Calculated properties

crystal	symmetry	case	theory	remark	result
Nb2AlC MAX phase	-	-	r2SCAN	-	volume 15 Å³/atom
BaAg2SnSe2S2	C2	-	r2SCAN+rVV10	-	electron mass (along b) 0.21 m_e; electron mass (along c) 0.30 m_e; electron mass (normal to the bc plane) 0.46 m_e
LaV2Al20	Fd-3m	-	r2SCAN	-	magnetic moment 0.0 μB/atom
TiTa2Sb	P4_2/mmc	at the lattice parameters of TiV2Sb	r2SCAN	-	density of states within about 0.2 eV of the Fermi level 0.886 states/eV per atom
Sc3V2Si3	P6_3/mcm	-	r2SCAN	-	states at the Fermi level per eV per atom of its element (Sc 3d) 0.37; states at the Fermi level per eV per atom of its element (V 3d) 0.39; states at the Fermi level per eV per atom of its element (Si 3p) 0.072
Ag3Sn	P6_3/mmc	point defect Sn_Ag×, 24-atom supercell	HSE06	-	density of states within about 0.4 eV of the Fermi level 0.233 states/eV per atom
CaLaAl3O7	Cmm2	-	r2SCAN	-	elastic constant (C11) 215 GPa; elastic constant (C12) 69.0 GPa; elastic constant (C13) 63.9 GPa; elastic constant (C22) 246 GPa; elastic constant (C23) 78.9 GPa; elastic constant (C33) 200 GPa
Sc4Au2In5	P2/m	-	r2SCAN	-	shear modulus 41.1 GPa; Young's modulus 105 GPa; Poisson ratio 0.28; density 7.91 g/cm³; hydrostatic bulk modulus 76.4 GPa; universal anisotropy index 0.76
RhCuZn3	Cmcm	-	r2SCAN	-	electrons per atom (filled shells, Rh 4d) 8.9; band centre from the Fermi level (filled shells, Rh 4d) -2.43 eV; electrons per atom (filled shells, Cu 3d) 9.8; band centre from the Fermi level (filled shells, Cu 3d) -3.21 eV; electrons per atom (filled shells, Zn 3d) 10; band centre from the Fermi level (filled shells, Zn 3d) -7.62 eV
ZnVO(PO4)	C2/c	-	r2SCAN+U shifted to the HSE06 gap	-	onset of direct absorption at 1 per μm 4.46 eV; computed onset above band gap 1.76 eV; onset of direct absorption at 10 per μm 4.83 eV; direct absorption at 589 nm 0.00 per μm; efficiency of an ideal solar cell 0.5 μm thick by direct absorption 1.4 %
Ti3BO	Pnma	(031) facet	PBEsol	-	work function 4.0 eV
Ti9Sn4O26	C2/m	gap: HSE06, wavelength: 589, thickness: 500	r2SCAN with independent particles and HSE06's gap, where absorption reaches 1 per μm	0.54 eV above the gap	photon energy at which absorption reaches 1 per μm 4.35 eV